We ran DFT-r2SCAN on antiperovskite BiCa₃N and found that its specific heat at constant volume at 298 K is 0.332 J/g·K.

When VCu₃SeS₃ (R3m) is calculated with DFT-r2SCAN, the specific heat at constant volume at 298 K is 0.428 J/g·K.